Calculated properties

When Mn2CoSb (F-43m) is calculated with PBEsol+DMFT, the largest lasting moment of a d shell in the paramagnet is 3.287 μB and the largest instantaneous moment of a d shell is 3.483 μB.

We ran r2SCAN+rVV10 on C4H2Cl2O3 (P-1) and found that its mean Bader charge (C) is 0.77 e, its mean Bader charge (H) is 0.39 e, its mean Bader charge (O) is -1.17 e and its mean Bader charge (Cl) is -0.16 e.

We ran HSE06 hybrid DFT on the (1 0 -1) face of M'-YTaO4 (top layer O, then O and YTa, from the bulk band edges) and found that its surface ionization energy is 8.08 eV.

We ran r2SCAN meta-GGA on interstitial N in TaRh5Ga4 (P4/mmm) and found that its binding energy of one added N atom is 1.22 eV, its volume that one added N atom takes up is 6.7 Å³ and its change of the cell's net moment with one N atom added is 0.00 μB.

When C14 ZrAl2 (P63/mmc, no. 194) is calculated with r2SCAN meta-GGA, the shear modulus is 99 GPa and the Young's modulus is 234 GPa.

When the (0 1 0) face of NbW2Mo3 (Cmmm, no. 65) (film thickness 19.0 Å) is calculated with r2SCAN+D3(BJ)-ATM, the density of states within about 0.2 eV of the Fermi level is 0.792 states/eV per atom.

When C12H4I4O2S4 (P-1) (at 8 GPa) is calculated with rVV10 (remark: without LO-TO splitting), the highest zone-center phonon frequency is 3201 cm⁻¹.

We ran r2SCAN meta-GGA on the (110) surface of HfTaCr4 (F-43m) (ending in half a plane of Cr over HfTaCr2) and found that its mean surface energy is 3.36 J/m² and its mean tensile surface stress averaged over directions is 3.0 N/m.

When Ta2Pd (Fmmm, no. 69) is calculated with optB88-vdW (remark: doubtful: it includes the strain energy of another functional's geometry), the formation energy is -0.24 eV per atom.

When SrMgNiH4 (P213, no. 198) is calculated with r2SCAN meta-GGA, the highest phonon frequency is 1616 cm-1, the mean phonon frequency is 624 cm-1, the Debye temperature of the mean phonon frequency is 1198 K, the widest phonon gap is 675 cm-1, the zero point energy is 116.1 meV/atom and the isochoric specific heat at 298 K is 0.582 J/(g K).

We ran r2SCAN+rVV10 on C10H22O4 (P21/c) and found that its hole mass (along b) is 2.2 m_e and its hole mass (at 2° from a) is 31 m_e.

We ran r2SCAN meta-GGA on Y3Mg3PdCuZn (P-6, no. 174) and found that its plasma energy is 3.7 eV, its root mean square Fermi speed is 0.39 ×10⁶ m/s, its states of both spins at Fermi level is 0.76 per eV per atom, its electron phonon coupling lambda is 0.44, its transport electron phonon coupling is 0.48 and its phonon energy below which half of the transport coupling lies is 13 meV.